Simulation summary

| compound | symmetry | theory | result | experiment |
|---|---|---|---|---|
| RbBiTi2O6 | #99 | DFT-PBEsol | density 6.32 g/cm³ | - |
| Rb2Bi2TiS6 | #162 | r2SCAN+rVV10 | density 4.55 g/cm³; cohesive energy 3.80 eV/atom | - |
| CsLi3Cl4 | #119 | DFT-r2SCAN | density 2.55 g/cm³; energy above competing phases 29 meV/atom; cohesive energy 3.42 eV/atom | - |
| δ-Ti3Hg | - | DFT-r2SCAN | density 7.94 g/cm³; energy above competing phases 32 meV/atom; cohesive energy 3.74 eV/atom; states at Fermi level 0.60 per eV per atom | - |
| Zr2NSe | #194 | DFT-r2SCAN | density 7.13 g/cm³; cohesive energy 6.33 eV/atom; states at Fermi level 0.383 per eV per atom | - |
| I-copper tungsten sulfide | - | DFT-r2SCAN | density 4.68 g/cm³; energy above competing phases 2 meV/atom; cohesive energy 4.49 eV/atom | - |
| TlGeCl2F | #11 | optB86b-vdW | density 4.37 g/cm³; energy above competing phases 36 meV/atom | - |
| Nb2CN | #59 | DFT-r2SCAN | density 7.96 g/cm³; energy above competing phases 87 meV/atom; cohesive energy 7.22 eV/atom; states at Fermi level 0.37 per eV per atom | - |
| Ti4PbBi | #107 | DFT-r2SCAN | density 8.22 g/cm³; cohesive energy 4.14 eV/atom; states at Fermi level 0.68 per eV per atom | - |
| BaMn3S4 | #3 | DFT-r2SCAN | density 3.54 g/cm³; energy above competing phases 54 meV/atom; cohesive energy 4.35 eV/atom | - |
| rock-salt CsH | Fm-3m | DFT-r2SCAN | density 3.43 g/cm³; energy above competing phases -69 meV/atom; cohesive energy 1.77 eV/atom | density = 3.42 g/cm³ (rock salt, direct determination), cohesive energy = 82.7 kcal/mol (298 K) |
| Ca3GeSe4 | Pmn21 | r2SCAN+rVV10 | density 4.20 g/cm³; energy above competing phases 34 meV/atom; cohesive energy 4.47 eV/atom | - |